Calculated properties

When monoclinic O₁₂Rb₂TiW₃ in #5 is calculated with DFT (r2SCAN), the number of 2p electrons per oxygen atom in filled states is 4.9 and the DOS-weighted average of E − E_VBM over occupied O 2p states is -2.29 eV. When hexagonal Cu₆GaGe in #187 is calculated with DFT (r2SCAN), the unscreened Drude plasma energy is 7.48 eV, the smallest principal value of unscreened ħω_p is 7.20 eV, the lowest bulk plasmon energy is 15.08 eV, the −ε_1/ε_2 at 633 nm is 0.23, the absorptance averaged over the solar spectrum in the opaque limit is 26 % and the T_vis of a 10 nm film is 27 %.